First-principles data

Formula  Space group  Method  Resistivity at 300 K (a) [μΩ cm]  Resistivity at 300 K (c) [μΩ cm]
DyAu2Si2  #139  r2SCAN  19  18